When MnInCrO₄ (space group Imma, no. 74) is calculated with r²SCAN+U, the Cr a-axis RMS displacement at 298 K is 0.059 Å, the RMS atomic displacement (Cr, b axis, 298 K) is 0.063 Å, the root-mean-square displacement of chromium along the c axis at 298 K is 0.060 Å, the O a-axis RMS displacement at 298 K is 0.073 Å, the RMS atomic displacement (O, b axis, 298 K) is 0.074 Å and the root-mean-square displacement of oxygen along the c axis at 298 K is 0.072 Å.